Computed values

Q: What does r2SCAN meta-GGA give for amorphous Fe67Nb20B13 (remark: a learned potential made the glass)?
A: The dens. is 7.79 g/cm^3.

Task: estimate the GGA-PBEsol result for Co2Si3Sm2Zr (space group Cmcm, #63).
Answer: mass per unit volume 7.06 g/cm^3, formation energy ΔEcp relative to the most competing phases 102 meV/atom and DOS at the Fermi level 1.01 per eV per atom

Q: What does HSE06 hybrid DFT give for zinc zirconate (space group I4/mcm, #140)?
A: The mass per unit volume is 5.489 g/cm^3, the average distance from each atom to its closest neighbor is 2.099 Å, the lattice parameter along the a axis is 5.610 Å, the c-axis length is 7.867 Å and the mean bond length between the Zn site and its 8 nearest neighbours is 2.568 Å.

Q: What does r2SCAN meta-GGA give for GaIn4Sr2Zn3 (space group P-4m2, #115)?
A: The mass per unit volume is 6.23 g/cm^3.

Task: estimate the r2SCAN meta-GGA result for Pt3Sb2S2 (space group I213).
Answer: mass per unit volume 10.3 g/cm^3

Task: estimate the r2SCAN meta-GGA result for LiAgIn2Se4 (space group I-4).
Answer: mass per unit volume 5.04 g/cm^3, formation energy ΔEcp relative to the most competing phases 0 meV/atom and energy of cohesion 3.21 eV per atom

Task: estimate the r2SCAN meta-GGA result for NbCrSi (space group P-62m).
Answer: mass per unit volume 6.52 g/cm^3, formation energy ΔEcp relative to the most competing phases 29 meV/atom, energy of cohesion 5.33 eV per atom and DOS at the Fermi level 0.48 per eV per atom
Experimentally, NbCrSi (P-62m) has a density of 6.6 g/cm³ (Fe2P type, direct density measurement).

Task: estimate the r2SCAN+rVV10 result for AuS4V2 (space group Cm, #8).
Answer: mass per unit volume 5.98 g/cm^3, formation energy ΔEcp relative to the most competing phases 95 meV/atom, energy of cohesion 4.56 eV per atom and DOS at the Fermi level 0.31 per eV per atom

Task: estimate the r2SCAN+rVV10 result for BiSc2AlTe5 (space group P3m1).
Answer: mass per unit volume 5.78 g/cm^3, formation energy ΔEcp relative to the most competing phases 128 meV/atom, energy of cohesion 3.88 eV per atom and DOS at the Fermi level 0.18 per eV per atom

Task: estimate the r2SCAN+rVV10 result for In4Se3S3 (space group I41md).
Answer: mass per unit volume 5.26 g/cm^3, formation energy ΔEcp relative to the most competing phases -5 meV/atom and energy of cohesion 3.52 eV per atom

Task: estimate the rev-vdW-DF2 result for ScTe2 (space group C2/m).
Answer: mass per unit volume 5.30 g/cm^3, formation energy ΔEcp relative to the most competing phases 99 meV/atom and DOS at the Fermi level 0.14 per eV per atom

Q: What does r2SCAN meta-GGA give for O4OsSc (space group I4_1md, #109)?
A: The mass per unit volume is 7.25 g/cm^3, the formation energy ΔEcp relative to the most competing phases is 17 meV/atom and the energy of cohesion is 6.17 eV per atom.